Simulation summary

1. amorphous Si50Mg40Li10 oxide: r2SCAN+rVV10 (remark: a learned potential made the glass) harmonic phonon specific heat at 500 K 1.05 J/(g K), harmonic phonon specific heat at 600 K 1.11 J/(g K)
2. CaY5In6 in Immm: DFT-r2SCAN ρ × λ (worst axis) 24.8 ×10⁻¹⁶ Ω m²
3. TaSn₂ in Fddd, orthorhombic: DFT-r2SCAN bulk modulus B 112 GPa
4. KCuZrCl₆ in P-31c, trigonal: r2SCAN+rVV10 shifted to the HSE06 gap ordinary refractive index at 589 nm 2.00, RI at 589 nm (along c) 1.80
5. KZnAs in P6₃/mmc, hexagonal, (11-20) facet, top layer a half layer of KZnAs, then KZnAs, from the bulk band edges: r2SCAN+rVV10 surface ionisation energy 3.7 eV
6. Ti₈N₄O in P-4m2, tetragonal, phosphorus at the nitrogen position (site 2 of 3), 1 in 8: PBEsol+DMFT maximum long-time d-shell magnetic moment in the paramagnetic phase 0.165 μ_B, highest instantaneous on-site magnetic moment of the d electrons 1.588 μ_B
7. Mg₃Ni₈Sn in Cm, monoclinic, neutral vacancy on the nickel sublattice (site 3 of 4), 36-atom cell: HISS average DOS within approximately ±0.4 eV of the Fermi level 0.523 states/eV per atom
8. Mn6O7F5 in P1: r2SCAN+U shifted to the HSE06 gap calculated absorption threshold measured from the band-gap energy 0.41 eV, threshold energy for direct absorption of 10 per micrometer 1.46 eV, absorption coefficient at 589 nm from direct transitions 20 per μm, ideal solar cell efficiency for a 0.5 μm thick absorber with direct absorption only 21.0 %
9. monoclinic hafnium oxide in P2₁/c, monoclinic, nitrogen–magnesium defect pair (N(O)–Mg(Hf)): DFT-HSE06 (remark: Mg_Hf–N_O(+3) has rearranged away from the named sites) (2+/3+) charge transition level above the VBM 1.14 eV, (2+/3+) charge transition level below the CBM 4.55 eV
10. TaNb₂Sb₃ in Imm2, orthorhombic: DFT-PBEsol lowest zone-centre optic mode frequency (negative when imaginary) 42.48 cm⁻¹
11. Y₂Ti₂O₇ (yttrium dititanate) in Fd-3m, cubic, temperature: 300: Boltzmann equation in PET-MAD, on a structure that the potential relaxed and DFT didn't MLIP-predicted mean relative line width of the phonon modes at 300 K from the Peierls-Boltzmann equation 16.10 %
12. NaAuThSe₃ in Cmcm, orthorhombic: r2SCAN+rVV10 magnitude of CQ(Th) 847 MHz, highest-frequency Th NQR line 238 MHz
13. Ba₃CaB₂₄ in P4/mmm, tetragonal: DFT-r2SCAN shear modulus 124 GPa, Young's modulus of elasticity 292 GPa, transverse contraction ratio 0.18, density 3.89 g/cm³, bulk modulus 151 GPa, universal anisotropic index 0.72
14. YMgInS₄ in Imma, orthorhombic: DFT-r2SCAN Fröhlich α (electrons) 0.836, polaron binding energy for electrons 34 meV, electron-polaron mass m_pol 0.25 m_e, Fröhlich coupling constant α for holes 1.85, Eb (hole polaron) 76 meV, mean LO phonon frequency ωLO 40 meV
15. La₈Ir₃PdTe₄ in R-3m, rhombohedral: r2SCAN+rVV10 number of 5d electrons per lanthanum atom in filled states 2.0, mean energy of the filled lanthanum 5d states measured from the Fermi level -2.67 eV, number of 4f electrons per lanthanum atom in filled states 0.2, mean energy of the filled lanthanum 4f states measured from the Fermi level -2.23 eV, number of 5d electrons per iridium atom in filled states 8.1, mean energy of the filled iridium 5d states measured from the Fermi level -2.50 eV
16. PdSe₂O₅ in C2/c, monoclinic, oxygen self-interstitial, in equilibrium with the phases into which the crystal would decompose: r2SCAN+rVV10 with HSE06 band edges formation energy E_f of the defect with charge -2 for a Fermi level at the top of the valence band 5.79 eV